DFT results

1. AuCa$_2$Sb in Fm-3m, #225, tin dopant on an antimony site (SnSb), optimal growth conditions for forming the defect: r2SCAN+rVV10 with HSE06 band edges defect formation energy at mid-gap 0.07 eV
2. Ba3Mg2Sb4 in C2/m, electrons: r2SCAN + SOC (remark: The undoped crystal's own electrons and holes change the coefficient by 10 μV/K or more up to 10²⁰ per cm³ at 300 K, up to 10²⁰ at 600 K and up to 10²⁰ at 900 K, and the second set's often at heavier doping and lower temperature too. Those values hang on the overlap, and on giving electrons and holes the same relaxation time. r2SCAN can close a real gap. HSE06 gives these bands no gap) (S²σ/τ)_max at T = 300 K 4.3 ×10¹⁰ W/(m K² s), (S²σ/τ)_max at T = 600 K 7.9 ×10¹⁰ W/(m K² s), (S²σ/τ)_max at T = 900 K 11 ×10¹⁰ W/(m K² s)
3. melt-quenched amorphous Si$_{0.91}$Mg$_{0.09}$O$_{0.94}$N$_{0.65}$: r²SCAN (remark: a learned potential made the glass) low-frequency dielectric constant 6.932
4. Rb3SmHo2Te6 in C2/m: r2SCAN+rVV10 m*$_{DOS}$ (electrons) 1.3 m_0, effective density of states for electrons at T = 300 K 3.8e+19 cm^-3, energy separation to the next conduction band 0.20 eV, m$_h$* 0.52 m_0, hole DOS effective mass 1.0 m_0, effective density of states at the valence band edge at 300 K 2.7e+19 cm^-3
5. CoYbFrSe$_3$ in Cmcm, #63: r2SCAN+rVV10 (remark: One compound that might be among its lowest competing phases, FrYb3Se5 (structure by analogy, space group Pnma, with 36 atoms in its primitive cell), went uncalculated, so the energy above the hull may be too low) E above hull 0.0 meV/atom
6. UHf3C4 in R-3m: r²SCAN magnetic moment per atom 0.00 μ_B/atom
7. GaSe (gallium selenide) in C2/m, #12, 300 K: r2SCAN+rVV10 phonon frequency below which 50% of the heat is carried for a grain size of 100 nm 55 cm⁻¹, phonon frequency below which 90% of the heat is carried for a grain size of 100 nm 104 cm⁻¹
8. KBO$_2$ (potassium metaborate) in R-3c, #167: r²SCAN K$_0$ 38 GPa
9. C$_8$H$_7$Cl$_4$N$_2$O$_2$ in P2$_1$/m, #11, pressurized to 1.5 GPa: HSE06+D3(BJ) average DOS within approximately ±0.4 eV of the Fermi level 0.034 states/eV per atom
10. AgY$_2$F$_7$ in R-3m, #166: r²SCAN (remark: without LO-TO splitting) top zone-centre optical mode 517 cm⁻¹
11. Pd$_2$K in P6$_3$/mmc, #194: r²SCAN K$_0$ 68 GPa
12. AgBa$_4$LiC$_2$O$_{10}$ in I-42m, #121: HSE lowest ω$_{opt}$(Γ) (< 0 if imaginary) 30.71 cm⁻¹